Calculated properties

With DFT-r2SCAN, we obtain for Sr3Cu4As4 (space group P-3m1) a DOS at EF of 0.42 per eV per atom.

When CdTiO3 (orthorhombic, Pnma) is measured, the density is 6.5 g/cm³ (298 K). With DFT-r2SCAN, we obtain for CdTiO3 (space group Pmc21) an E above hull of 26 meV atom⁻¹, an atomization energy per atom of 5.38 eV/atom and a density of 6.28 g/cm^3.

With r2SCAN+rVV10, we obtain for CsTbGeBr6 (space group P312) a V/N of 40 Å^3/atom.

Calculations on yttrium iridium platinum silicide (Y2IrPt3Si4) (space group P-4m2) with DFT-r2SCAN yield a Vzz(Y) of 3.38 ×10²¹ V/m² and an Y quadrupolar asymmetry parameter ηQ of 0.22.

Calculations on nickel niobium sulfide (Ni2Nb9S6) (space group P-62m) with DFT-r2SCAN yield a shear modulus of elasticity of 57.9 GPa, an elastic modulus (E) of 151 GPa, a Poisson ratio of 0.30, a density of 6.17 g/cm^3, a bulk modulus −V(∂P/∂V) of 126 GPa and a Ranganathan–Ostoja-Starzewski anisotropy index of 0.18.

Calculations on ordered Mo0.5W0.5GeSi (space group Amm2) with PET-OMAD-S (machine-learned potential) yield a VRH shear modulus G of 148.3 GPa, an E_VRH of 354.6 GPa, a highest zone-center phonon frequency of the computed cell of 369.8 cm^-1, an energy of mixing ΔE_mix (reference states: WGeSi and MoGeSi, both in space group Fmm2) of -2.499 meV atom⁻¹, a ν_VRH of 0.195 and a speed of sound (longitudinal, polycrystalline) of 6.437 km/s.

Calculations on sodium iodide (NaI2) (space group C2/c) with r2SCAN+rVV10 yield an unscreened Drude plasma frequency ħω_p of 4.44 eV, a minimum Drude plasma frequency over polarization directions of 0.02 eV, a lowest-energy plasmon of 4.01 eV, a threshold photon energy ħω_ib for interband absorption of 6.16 eV, a transparency window width above the plasmon energy of 2.15 eV and a −ε1/ε2 at 633 nm of 4.1.

Calculations on the Cs-Tl-Bi compound CsTl5Bi2 (space group Immm) with r2SCAN+rVV10 yield an imaginary part of the dielectric constant due to interband transitions at 3 eV of 16 and an imaginary part of the dielectric constant due to interband transitions at 5 eV of 2.9.

Calculations on calcium tin iodide (CaSnI) (space group R-3m) with r2SCAN+rVV10 shifted to the HSE06 gap yield a calculated onset–gap separation (E_onset − E_gap) of 0.68 eV, a lowest photon energy with direct absorption coefficient α_dir ≥ 10 μm⁻¹ of 1.97 eV, a 589 nm absorption coefficient due to k-conserving transitions of 15 per μm and a limiting efficiency of a 0.5-micrometre-thick solar cell based on the direct absorption spectrum of 15.3 %.

Calculations on the Ca-Co-Pt compound Ca2Co3Pt (space group R-3m) with DFT-HSE06 (remark: doubtful: the run may have ended in a false, metastable or unconverged electronic or spin state) yield a DOS within ~0.2 eV of EF of 0.395 states/eV per atom, a spin polarization near the Fermi level of -49.51 % and a maximum site-projected spin moment of 2.004 μ_B.

With DFT-r2SCAN, we obtain for the Y-Sc-Ru compound YScRu4 (space group F-43m) an on-site magnetic moment m_Y of -0.04 μ_B, an on-site magnetic moment m_Sc of -0.08 μ_B and an on-site magnetic moment m_Ru of 0.20 μ_B.

Calculations on Sc3Ir3Ge2Si (space group P-62m) with DFT-r2SCAN yield a first-neighbor distance r(Ir–Si) of 2.48 Å, a first-neighbor distance r(Ir–Ge) of 2.58 Å and a first-neighbor distance r(Sc–Si) of 2.75 Å.

With DFT-r2SCAN, we obtain for VRh3 (space group Pm-3m) (+1.5% uniaxial strain along [111]) a lowest optical-branch frequency at the BZ center (negative for an imaginary mode) of 100.3 cm^-1.

With r2SCAN with HSE06 band edges, we obtain for CoGa on InP(110) (remark: this method failed a lab check: a barrier's change between two contacts on one III–V crystal; this method failed a lab check: a barrier's change between two nitrides or other such compounds on Si or Ge) an n-type Schottky barrier height of 0.26 eV and a p-type Schottky barrier height of 1.07 eV.

Calculations on C9H10AgNO3 (space group P2_1) with r2SCAN+rVV10 yield an E above hull of 184 meV atom⁻¹, an atomization energy per atom of 4.85 eV/atom and a density of 2.12 g/cm^3.

With DFT-r2SCAN, we obtain for BiSbTeO6 (space group P-31c) a K0 of 130 GPa.

With DFT-r2SCAN, we obtain for ordered RhCd0.125Zn0.875Sb(111) surface (space group Fm-3m) (remark: on the Zn side of (111), next to Rh and Zn) a r2SCAN energy of H2 fragments coadsorbed on neighboring sites of -0.43 eV.

Calculations on Co3Rh3Pt2 (space group Pmmm) with r2SCAN + spin-orbit coupling yield a μ₀M_spin of 1.00 T.

With optB88-vdW, we obtain for PbFeC2O6 (space group R-3m) a maximum site-projected spin moment of 3.546 μ_B.

Calculations on iron nickel arsenide (FeNi12As3) (space group P4/mmm) with DFT-r2SCAN yield an orbital-resolved DOS at EF for Fe 3d (eV⁻¹ per Fe atom) of 0.18, an orbital-resolved DOS at EF for Ni 3d (eV⁻¹ per Ni atom) of 0.92, an orbital-resolved DOS at EF for As 4s (eV⁻¹ per As atom) of 0.052 and an orbital-resolved DOS at EF for As 4p (eV⁻¹ per As atom) of 0.38.

Calculations on YbO(OH) (space group Pnma) with DFT-r2SCAN yield a magnitude of the Yb spin magnetic moment with spin-orbit coupling of 0.86 μ_B and a total spin magnetic moment with spin-orbit coupling of 0.92 μB per formula unit.

With r2SCAN+rVV10, we obtain for P-6m2 MoP(10-11) on R3m KNO3(11-20) a d_min (film–substrate) of 2.13 Å and an interfacial dipole of 1.41 eV.

With optPBE-vdW, we obtain for a neutral carbon interstitial defect in Ti3GeN (space group Cmcm) (30-atom simulation cell, with respect to the elemental phases) (remark: doubtful: it includes the strain energy of another functional's geometry) an energy of formation of 1.7 eV.

Calculations on the Mn-Co-Al compound Mn2Co2Al7 (space group C2/m) with DFT-r2SCAN yield a shear modulus of elasticity of 83.9 GPa, an elastic modulus (E) of 205 GPa, a Poisson ratio of 0.22, a density of 4.61 g/cm^3, a bulk modulus −V(∂P/∂V) of 121 GPa and a Ranganathan–Ostoja-Starzewski anisotropy index of 0.28.